First-principles data

r2SCAN meta-GGA predicts that BGe<sub>2</sub>Na<sub>2</sub>Ru<sub>2</sub> (I4/mmm) has a net magnetic moment of 0.00 μB per formula unit.
HISS gives cubic Mn<sub>2</sub>RuSn (F-43m) (remark: other calculations of this phase find no net moment) a total magnetic moment per formula unit of 8.34 μB.
r2SCAN meta-GGA predicts that BaNiTe<sub>2</sub> (Cmcm) has a net moment per formula unit of 0.00 μB.
HSE06 hybrid DFT gives GeNiRh<sub>2</sub> (Fm-3m) (remark: doubtful: the cells may be in different spin or electronic states, so their differences needn't come from the stated change; other calculations of this phase find no net moment) a magnetic moment per formula unit of 1.52 μB.
HSE12 predicts that Co<sub>6</sub>Ge<sub>4</sub>Pd (P3m1) (remark: another spin order may be lower) has a total magnetic moment of 10.29 μB per formula unit.
r2SCAN meta-GGA gives Al<sub>3</sub>BeCuNa<sub>2</sub>Si<sub>2</sub> (Imm2) a total spin moment of 0.00 μB/formula unit.
r²SCAN+rVV10 predicts that Cs<sub>2</sub>F<sub>4</sub>O<sub>3</sub>W (P1) has a net moment of 0.00 μB/formula unit.
PBE0 predicts that linnaeite (cobalt(II,III) sulfide) (remark: in its own antiferromagnetic order) has a net moment per formula unit of 0.00 μB.
r2SCAN meta-GGA predicts that PdPo (P63/mmc) has a net magnetic moment of 0.00 μB per formula unit.
rev-vdW-DF2 predicts that FSb<sub>2</sub>SeSr (Cmcm) has a magnetic moment per formula unit of 0.00 μB.
r2SCAN meta-GGA gives ScCuSi (Pnma) a magnetic moment per formula unit of 0.00 μB.
r²SCAN+U gives MnNi<sub>27</sub>O<sub>28</sub> (C2/m) a magnetic moment per formula unit of 3.00 μB.